Nb6SbSn in Pm-3, #200 | DFT-r2SCAN | interband contribution to ε_2 at 3 eV: 22 | interband contribution to ε_2 at 5 eV: 9.0
Ti6MnTe2 in P-62m | DFT-r2SCAN | interband contribution to ε_2 at 3 eV: 18 | interband contribution to ε_2 at 5 eV: 8.0
SrPdPtGa5 in Imm2 | DFT-r2SCAN | interband contribution to ε_2 at 0.5 eV: 39 | interband contribution to ε_2 at 0.75 eV: 45 | interband contribution to ε_2 at 1 eV: 39 | interband contribution to ε_2 at 1.25 eV: 37 | interband contribution to ε_2 at 1.5 eV: 36 | interband contribution to ε_2 at 2 eV: 21
AlAu7 in Fm-3m, #225 | DFT-r2SCAN | interband contribution to ε_2 at 0.5 eV: 76 | interband contribution to ε_2 at 0.75 eV: 51 | interband contribution to ε_2 at 1 eV: 17 | interband contribution to ε_2 at 1.25 eV: 11 | interband contribution to ε_2 at 1.5 eV: 8.1 | interband contribution to ε_2 at 2 eV: 7.3
Mg5MoRh6 in Immm | DFT-r2SCAN | interband contribution to ε_2 at 3 eV: 16 | interband contribution to ε_2 at 5 eV: 6.4
Ni3Se4 in R-3m | r2SCAN+rVV10 | interband contribution to ε_2 at 3 eV: 7.1 | interband contribution to ε_2 at 5 eV: 6.4
Cu6O8Zn in Fm-3m, #225 | DFT-r2SCAN | interband contribution to ε_2 at 0.5 eV: 19 | interband contribution to ε_2 at 0.75 eV: 12 | interband contribution to ε_2 at 1 eV: 6.7 | interband contribution to ε_2 at 1.25 eV: 3.8 | interband contribution to ε_2 at 1.5 eV: 6.3 | interband contribution to ε_2 at 2 eV: 5.6
InPd2Pt6 in P4_2/mnm, #136 | DFT-r2SCAN | interband contribution to ε_2 at 3 eV: 11 | interband contribution to ε_2 at 5 eV: 4.9